Computed values

[r²SCAN + SOC] AcScO3 (space group Imma): r2SCAN gap with the coupling = 4.57 eV
[r²SCAN + SOC] monoclinic C4H4BrN2NaO3 (space group C2/c): r2SCAN gap with the coupling = 3.51 eV
[r²SCAN + SOC] monoclinic C17H13N (space group C2/c): r2SCAN gap with the coupling = 3.41 eV
[r²SCAN + SOC] MgCdS2 (space group R-3m): r2SCAN gap with the coupling = 1.94 eV
[r²SCAN + SOC] monoclinic KTl2InBr4 (space group P2/m): r2SCAN gap with the coupling = 1.82 eV
[r²SCAN + SOC] trigonal SrCaAg2Sb2 (space group P-3m1): r2SCAN gap with the coupling = 0.00 eV
[r²SCAN + SOC] monoclinic Na2Cu2ZrS4 (space group C2/m): r2SCAN gap with the coupling = 0.11 eV
[r²SCAN + SOC] LiCuSe (space group Pnma): r2SCAN gap with the coupling = 1.04 eV
[r²SCAN + SOC] monoclinic Li2MgPdO4 (space group P2/m): r2SCAN gap with the coupling = 1.15 eV
[r²SCAN + SOC] trigonal K2Al2As2O7 (space group P-3m1): r2SCAN gap with the coupling = 4.81 eV
[r²SCAN + SOC] monoclinic C14H10Li2O6 (space group P21/c): r2SCAN gap with the coupling = 1.23 eV
[r²SCAN + SOC] rhombohedral HfNF (space group R-3m): r2SCAN gap with the coupling = 2.84 eV